Compound, Symmetry, Case, Functional, Result
Ag₃Sc₃SnSe₈, R-3m, -, r²SCAN, field gradient Vzz (Sn) -2.91 ×10²¹ V/m²; field gradient's asymmetry (Sn) 0.00
CH₅ClNO₃PZn, P2₁/c, -, r²SCAN+rVV10, "electrons per atom (filled shells, N 2p) 3.8; band centre from the valence band top (filled shells, N 2p) -7.01 eV; electrons per atom (filled shells, H 1s) 0.5; band centre from the valence band top (filled shells, H 1s) -5.76 eV; electrons per atom (filled shells, Zn 3d) 9.9; band centre from the valence band top (filled shells, Zn 3d) -3.86 eV"
La₄Cu₅Sb₈, P4mm, -, r²SCAN, mean Bader charge (La) 1.53 e; mean Bader charge (Cu) -0.11 e; mean Bader charge (Sb) -0.70 e
LaAg₃P₂S₈, C2/c, H interstitial, HSE, transition level above valence band (+1/-1) 1.84 eV; transition level below conduction band (+1/-1) 1.20 eV